Calculated properties

Formula & Symmetry & System & Theory & Remark & Result \\
\hline
As$_{2}$AuBa$_{2}$Pt & P$\bar{6}$m2, no. 187 & - & r²SCAN+rVV10 & - & field gradient Vzz (Ba) -5.86 ×10²¹ V/m²; field gradient's asymmetry (Ba) 0.00; quadrupole coupling size (Ba) 33.4 MHz; highest NQR line (Ba) 16.7 MHz \\
F$_{48}$In$_{8}$IrP$_{7}$ & P$\bar{1}$, no. 2 & - & r2SCAN & - & calculated band gap 0.5 eV \\
NaO$_{6}$RbTa$_{2}$ & P4/mmm, no. 123 & - & full matrix elements in PBEsol, on HSE06's bands & - & hole mobility from full matrix elements 5.3 cm²/(V s) \\
SrIrF5 & C2/c & - & r2SCAN & - & distance to the next valence band 0.05 eV \\
Al$_{3}$La$_{2}$Li & R$\bar{3}$m, no. 166 & - & r2SCAN & - & mean Bader basin volume (Li) 3.7 Å³; mean Bader basin volume (La) 25.6 Å³; mean Bader basin volume (Al) 27.0 Å³ \\
ordered Ga$_{0.3}$Al$_{0.7}$ & C2/m, no. 12 & - & r2SCAN & - & permittivity at 633 nm (ε1) -61; permittivity at 633 nm (ε2) 28 \\
CrMo$_{3}$V$_{4}$ & P4/mmm, no. 123 & - & r2SCAN & - & interband ε2 (0.5 eV) 85; interband ε2 (0.75 eV) 47; interband ε2 (1 eV) 34; interband ε2 (1.25 eV) 32; interband ε2 (1.5 eV) 28; interband ε2 (2 eV) 29 \\
CaVSi2O7 & C2 & - & r²SCAN+U & - & mean spins with what they induce (V) 1 μB \\
Tl3YSc2Te6 & C2/m & - & r²SCAN+rVV10 & - & volume 32 Å³ per atom \\
Ta$_{x}$Nb$_{1-x}$ON (x = 0.5) & P2$_{1}$/c, no. 14 & random substitutional alloy & HSE06 & - & gaps to the conduction edge at other points (Γ) 3.03 eV; gaps to the conduction edge at other points (near k = (0.42, 0.15, 0.4)) 3.26 eV \\
Rb3NaCr2Br9 & P-3m1 & - & r²SCAN+U+rVV10 shifted to the HSE06 gap & - & refractive index at 589 nm (across c) 1.95; refractive index at 589 nm (along c) 1.82 \\
Fe$_{5}$Ge & P$\bar{3}$m1, no. 164 & - & PBEsol & - & plasma energy (carriers by spin, majority) 2.6 eV; plasma energy (carriers by spin, minority) 2.2 eV; states at Fermi level (carriers by spin, minority) 0.52 per eV per atom; electron phonon coupling lambda (carriers by spin, minority) 0.45 \\
Rh2O3 & Pbcn & - & r²SCAN + SOC & The undoped crystal's own electrons and holes change the coefficient by 10 μV/K or more up to 10¹⁸ per cm³ at 600 K and up to 10¹⁹ at 900 K, and the second set's often at heavier doping and lower temperature too. Those values, of which some even have their sign reversed, hang on the gap, and on giving electrons and holes the same relaxation time. r2SCAN usually makes a gap too narrow. HSE06 gives these bands a gap of 2.53 eV & undoped conductivity over relaxation time (600 K) 0.0010 ×10¹⁸ per Ω m s; undoped conductivity over relaxation time (900 K) 0.045 ×10¹⁸ per Ω m s \\
F$_{6}$ReSr & R$\bar{3}$, no. 148 & - & r2SCAN & - & energy above hull 0.0 meV/atom; cohesive energy 4.88 eV/atom; density 4.64 g/cm³; formation energy with spin-orbit coupling -3.049 eV/atom \\
Ca$_{3}$O$_{6}$W & R$\bar{3}$, no. 148 & Ca-site La (La$_\text{Ca}$), growth conditions giving the lowest defect formation energy & r²SCAN with HSE06 band edges & further charges may be stable & formation energy with Fermi level at valence band top (charge +1) -3.31 eV; formation energy with Fermi level at valence band top (charge 0) 0.44 eV \\
BaPt2Cu4 & I4/mmm & - & HSE03 & - & calculated band gap 0.0 eV \\